Computed values

crystal  symmetry  system  theory  remark  result  experiment
orthorhombic Al1 Pt1 Sc1  Pnma  -  r²SCAN, harmonic  -  first phonon band gap edge ratio from r2SCAN (upper/lower, 1 when there is no gap) 1.21; r2SCAN zero-point vibrational energy 35.5 meV/atom; DFT (r2SCAN) vibrational entropy at T = 298 K 94.2 J/(mol K)  -
orthorhombic Mg1 Pd5 Si2  Immm  -  DFT (r2SCAN)  -  E_above_hull 110 meV/atom; crystal binding energy relative to isolated atoms 4.53 eV/atom; density of states at the Fermi energy 0.31 per eV per atom; unrenormalised electronic heat capacity coefficient 5.76 mJ/(mol K²); theoretical density 8.09 g/cm³  -
V3Cr2B6  Cmmm  -  DFT (r2SCAN)  -  E_above_hull 16 meV/atom; crystal binding energy relative to isolated atoms 5.98 eV/atom; density of states at the Fermi energy 0.50 per eV per atom; unrenormalised electronic heat capacity coefficient 13.1 mJ/(mol K²); theoretical density 5.82 g/cm³  -
glassy Ge26Si7P14Te53 (at.%)  -  -  r²SCAN+rVV10  a learned potential made the glass  vibrational entropy at 300 K 5.05 k_B per atom; ZPE 27.3 meV/atom  -
a-Cu75Y25  -  -  DFT (r2SCAN)  a learned potential made the glass  DOS at E_F 0.49 per eV per atom; γ_bare 1.3 ×10⁻⁴ k_B/K per atom  -
hexagonal Ga1 Y1 Zn1  P6_3/mmc  -  DFT (r2SCAN)  -  E_above_hull 24 meV/atom; crystal binding energy relative to isolated atoms 3.46 eV/atom; density of states at the Fermi energy 0.39 per eV per atom; unrenormalised electronic heat capacity coefficient 2.73 mJ/(mol K²); theoretical density 6.18 g/cm³  -
tetragonal Cr4 La1 N4  I4/m  -  DFT (r2SCAN)  -  E_above_hull 76 meV/atom; crystal binding energy relative to isolated atoms 4.95 eV/atom; density of states at the Fermi energy 0.18 per eV per atom; unrenormalised electronic heat capacity coefficient 3.87 mJ/(mol K²); theoretical density 6.64 g/cm³  -
CoInTaS3  P21/m  -  DFT (r2SCAN)  -  E_above_hull 104 meV/atom; crystal binding energy relative to isolated atoms 4.77 eV/atom; density of states at the Fermi energy 0.20 per eV per atom; unrenormalised electronic heat capacity coefficient 2.82 mJ/(mol K²); theoretical density 6.15 g/cm³; SOC-corrected formation energy -0.772 eV/atom  -
orthorhombic Ge1 O4 Ti1  Cmmm  -  DFT (r2SCAN)  -  isotropically averaged linear thermal expansion coefficient (TEC) at 300 K 5.448 10⁻⁶/K; overall Grueneisen parameter (T = 300 K) 1.306; C_p(300 K) 106.98 J/(mol K); standard entropy at 298.15 K 88.02 J/(mol K)  -
trigonal molybdic oxide (MoO3)  P31c  -  a learned potential, harmonic, at constant volume, without any electrons' part, on a structure that the potential relaxed and DFT didn't  -  harmonic phonon heat capacity at 298 K calculated with a machine-learned potential 71.2 J/(mol K)  MoO3 (orthorhombic, Pnma): heat capacity 75 J/(mol K) (298 K)
cubic Ba2 Ce1 O6 Pt1  Fm-3m  -  DFT (r2SCAN)  -  C_v(50 K) 53 J/(mol K); C_v(100 K) 112 J/(mol K); C_v(200 K) 177 J/(mol K); C_v(298 K) 207 J/(mol K); C_v(600 K) 236 J/(mol K); C_v(1000 K) 244 J/(mol K)  -
tetragonal Ba1 Co1 Ga6  P4/mmm  -  PBEsol+DMFT  -  coefficient of the T-linear term in the electronic heat capacity 11.232 mJ/(mol K²)  -
rhombohedral Nb3 Ta2 V1  R-3m  -  PBEsol+DMFT  -  coefficient of the T-linear term in the electronic heat capacity 15.234 mJ/(mol K²)  -
monoclinic Al7 F1 Mn1 Nb8 O31  Pm  element: F  a learned potential, harmonic, at constant volume, without any electrons' part, on a structure that the potential relaxed and DFT didn't  -  harmonic phonon heat capacity at 298 K calculated with a machine-learned potential 840 J/(mol K)  -
tetragonal Ge2 Ho1 Rh2  I4/mmm  -  DFT (r2SCAN)  -  E_above_hull 0.0 meV/atom; density of states at the Fermi energy 0.47 per eV per atom; unrenormalised electronic heat capacity coefficient 5.60 mJ/(mol K²); theoretical density 9.95 g/cm³  -
Ca2La3Sb3O14  R-3m  -  DFT (r2SCAN)  -  vibrational entropy at 50 K 29 J/(mol K); vibrational entropy at 100 K 110 J/(mol K); vibrational entropy at 200 K 293 J/(mol K); vibrational entropy at 298 K 449 J/(mol K); vibrational entropy at 600 K 783 J/(mol K); vibrational entropy at 1000 K 1052 J/(mol K)  -
glassy Ge31Te56Se13 (at.%)  -  -  r²SCAN+rVV10  a learned potential made the glass  vibrational entropy at 300 K 5.53 k_B per atom; ZPE 21.5 meV/atom  -
AlB2-type TiB2  P6/mmm  -  DFT (r2SCAN)  -  vibrational entropy at 50 K 0.3 J/(mol K); vibrational entropy at 100 K 2.4 J/(mol K); vibrational entropy at 200 K 13.5 J/(mol K); vibrational entropy at 298 K 27.6 J/(mol K); vibrational entropy at 600 K 65.7 J/(mol K); vibrational entropy at 1000 K 100.2 J/(mol K)  standard entropy 28.49 J/(mol K) (AlB2 type, 298 K)
NaCuCrSe3  P21/m  -  DFT (r2SCAN)  -  E_above_hull 37 meV/atom; crystal binding energy relative to isolated atoms 3.44 eV/atom; density of states at the Fermi energy 0.28 per eV per atom; unrenormalised electronic heat capacity coefficient 4.02 mJ/(mol K²); theoretical density 4.99 g/cm³  -
Co3 Nb1  -  film, in (0001) orientation,, ~14 Å thick  PBEsol+DMFT  -  coefficient of the T-linear term in the electronic heat capacity 24.704 mJ/(mol K²)  -
ε-trinickel nitride (Ni3N)  -  ε_biax = -1.2% in the (10-10) plane  PBEsol+DMFT  -  coefficient of the T-linear term in the electronic heat capacity 7.692 mJ/(mol K²)  -
cubic Mg1 Pd1 Rh1 Sc1  F-43m  -  DFT (r2SCAN)  -  E_above_hull 52 meV/atom; crystal binding energy relative to isolated atoms 4.66 eV/atom; density of states at the Fermi energy 0.46 per eV per atom; unrenormalised electronic heat capacity coefficient 4.32 mJ/(mol K²); theoretical density 7.17 g/cm³  -
CdCN2  R-3m  -  DFT-PBEsol  doubtful: it relaxed to a cell whose proportions differ from the given one's by over 8%  isotropically averaged linear thermal expansion coefficient (TEC) at 300 K 10.26 10⁻⁶/K; overall Grueneisen parameter (T = 300 K) 1.255; C_p(300 K) 70.76 J/(mol K); standard entropy at 298.15 K 84.64 J/(mol K)  -
orthorhombic Co4 Ni2 Pd3  Immm  -  PBEsol+DMFT  -  coefficient of the T-linear term in the electronic heat capacity 310.05 mJ/(mol K²)  -
CaMnAl9  P63/mmc  -  DFT (r2SCAN)  -  E_above_hull 55 meV/atom; crystal binding energy relative to isolated atoms 3.55 eV/atom; density of states at the Fermi energy 0.38 per eV per atom; unrenormalised electronic heat capacity coefficient 9.8 mJ/(mol K²); theoretical density 2.86 g/cm³  -
tetragonal Ag3 Al1 Ca2 Zn4  P-4m2  -  DFT (r2SCAN)  -  E_above_hull 60 meV/atom; crystal binding energy relative to isolated atoms 2.44 eV/atom; density of states at the Fermi energy 0.46 per eV per atom; unrenormalised electronic heat capacity coefficient 10.9 mJ/(mol K²); theoretical density 5.78 g/cm³  -
monoclinic Mn10 N8 Zn1  C2/m  -  DFT (r2SCAN)  -  E_above_hull 75 meV/atom; crystal binding energy relative to isolated atoms 4.27 eV/atom; density of states at the Fermi energy 0.35 per eV per atom; unrenormalised electronic heat capacity coefficient 15.4 mJ/(mol K²); theoretical density 6.17 g/cm³  -
hexagonal C2 Cd1 Hf3  P6_3/mmc  -  r²SCAN, harmonic  -  first phonon band gap edge ratio from r2SCAN (upper/lower, 1 when there is no gap) 2.34; r2SCAN zero-point vibrational energy 52.4 meV/atom; DFT (r2SCAN) vibrational entropy at T = 298 K 163.8 J/(mol K)  -
Y2VCoSi2C  Cm  -  DFT (r2SCAN)  -  E_above_hull 63 meV/atom; crystal binding energy relative to isolated atoms 5.63 eV/atom; density of states at the Fermi energy 0.46 per eV per atom; unrenormalised electronic heat capacity coefficient 7.63 mJ/(mol K²); theoretical density 5.25 g/cm³  -
ScMg4Rh5  P4/mmm  -  DFT (r2SCAN)  -  E_above_hull 16 meV/atom; crystal binding energy relative to isolated atoms 4.42 eV/atom; density of states at the Fermi energy 0.43 per eV per atom; unrenormalised electronic heat capacity coefficient 10.0 mJ/(mol K²); theoretical density 7.22 g/cm³  -
orthorhombic Al4 Au5 Cu1  Immm  -  DFT (r2SCAN)  -  E_above_hull 79 meV/atom; crystal binding energy relative to isolated atoms 3.81 eV/atom; density of states at the Fermi energy 0.23 per eV per atom; unrenormalised electronic heat capacity coefficient 5.4 mJ/(mol K²); theoretical density 11.51 g/cm³; SOC-corrected formation energy -0.296 eV/atom  -
rhombohedral Co1 La2 Sn1  R3m  ε_biax = -0.8% in the (11-20) plane  PBEsol+DMFT  -  coefficient of the T-linear term in the electronic heat capacity 15.104 mJ/(mol K²)  -